Computed values

Within r2SCAN, TiMoN [P4/nmm] is found to have a volume of 11.8 Å³/atom.